crystal, space group, method, result
Ba3Pd4As4, Pmmm, r2SCAN, G 32.8 GPa; elastic modulus 85.8 GPa; Poisson's ratio 0.31; D_calc 7.28 g/cm3; bulk modulus under hydrostatic loading 72.7 GPa; elastic anisotropy (universal index) 0.10
Zn2MgCa2, Immm, r2SCAN, G 17.7 GPa; elastic modulus 45.9 GPa; Poisson's ratio 0.29; D_calc 3.13 g/cm3; bulk modulus under hydrostatic loading 36.5 GPa; elastic anisotropy (universal index) 1.4
La4Ge3Si, Pmm2, r2SCAN, G 42.4 GPa; elastic modulus 105 GPa; Poisson's ratio 0.24; D_calc 6.22 g/cm3; bulk modulus under hydrostatic loading 67.5 GPa; elastic anisotropy (universal index) 0.53
NbMnSr2O6, I4/m, r²SCAN+U, G 79.7 GPa; elastic modulus 204 GPa; Poisson's ratio 0.28; D_calc 5.57 g/cm3; bulk modulus under hydrostatic loading 156 GPa; elastic anisotropy (universal index) 0.18
Nb7S9, R3, r²SCAN+rVV10, G 80 GPa; elastic modulus 197 GPa
IrRuSrSi2, I-4m2, r2SCAN, G 79.2 GPa; elastic modulus 187 GPa; Poisson's ratio 0.18; D_calc 8.03 g/cm3; bulk modulus under hydrostatic loading 87.2 GPa; elastic anisotropy (universal index) 0.89
PdIr9W2, P4/mmm, r2SCAN, G 207 GPa; elastic modulus 519 GPa; Poisson's ratio 0.25; D_calc 21.1 g/cm3; bulk modulus under hydrostatic loading 350 GPa; elastic anisotropy (universal index) 0.20
CuRhFe, P4/nmm, r2SCAN, G 74.5 GPa; elastic modulus 198 GPa; Poisson's ratio 0.33; D_calc 9.75 g/cm3; bulk modulus under hydrostatic loading 192 GPa; elastic anisotropy (universal index) 2.1
GaCu2O4, R-3m, r2SCAN, G 30 GPa; elastic modulus 86 GPa
Sr4CoNbO8, Cmmm, r²SCAN+U, G 82.8 GPa; elastic modulus 208 GPa; Poisson's ratio 0.25; D_calc 5.57 g/cm3; bulk modulus under hydrostatic loading 140 GPa; elastic anisotropy (universal index) 0.12
InZrHfC, P-6m2, r2SCAN, G 95.1 GPa; elastic modulus 230 GPa; Poisson's ratio 0.21; D_calc 9.15 g/cm3; bulk modulus under hydrostatic loading 132 GPa; elastic anisotropy (universal index) 0.06
LaMg5Ga2, Immm, r2SCAN, G 34 GPa; elastic modulus 83 GPa
Sr2SnSbAs, P21/m, r²SCAN+rVV10, G 14.7 GPa; elastic modulus 38.6 GPa; Poisson's ratio 0.31; D_calc 4.79 g/cm3; bulk modulus under hydrostatic loading 33.8 GPa; elastic anisotropy (universal index) 0.79
Sn2La6SbSe3, C2/m, r²SCAN+rVV10, G 33.6 GPa; elastic modulus 84.9 GPa; Poisson's ratio 0.26; D_calc 6.21 g/cm3; bulk modulus under hydrostatic loading 59.6 GPa; elastic anisotropy (universal index) 1.5
caesium tetrachloroferrate(III), Pnma, r²SCAN+U+rVV10, G 4 GPa; elastic modulus 10 GPa
Sr8V6O19, C2, r²SCAN+U, G 80 GPa; elastic modulus 203 GPa
V3SnO9, Cc, r²SCAN+U, G 26 GPa; elastic modulus 63 GPa
Ba3Pt2Zn2, Immm, r2SCAN, G 14.7 GPa; elastic modulus 39.2 GPa; Poisson's ratio 0.33; D_calc 7.62 g/cm3; bulk modulus under hydrostatic loading 38.3 GPa; elastic anisotropy (universal index) 0.45
Rh4CoTi5, P4/mmm, r2SCAN, G 64.1 GPa; elastic modulus 172 GPa; Poisson's ratio 0.34; D_calc 8.14 g/cm3; bulk modulus under hydrostatic loading 185 GPa; elastic anisotropy (universal index) 0.06
Ni5Fe, Cmmm, r2SCAN, G 105 GPa; elastic modulus 271 GPa; Poisson's ratio 0.29; D_calc 9.01 g/cm3; bulk modulus under hydrostatic loading 213 GPa; elastic anisotropy (universal index) 0.93
CuCs3SiSe4, Cm, r2SCAN, G 8 GPa; elastic modulus 20 GPa
Ga2Rh4La3Si2, Immm, r2SCAN, G 39.5 GPa; elastic modulus 106 GPa; Poisson's ratio 0.34; D_calc 7.68 g/cm3; bulk modulus under hydrostatic loading 112 GPa
Sn2Zn4Sr3, C2/m, r2SCAN, G 28.1 GPa; elastic modulus 68.3 GPa; Poisson's ratio 0.22; D_calc 5.23 g/cm3; bulk modulus under hydrostatic loading 36.0 GPa; elastic anisotropy (universal index) 1.6
K5Pr4Si4O16F, I-4, r2SCAN, G 44.8 GPa; elastic modulus 117 GPa; Poisson's ratio 0.30; D_calc 4.48 g/cm3; bulk modulus under hydrostatic loading 97.9 GPa; elastic anisotropy (universal index) 0.30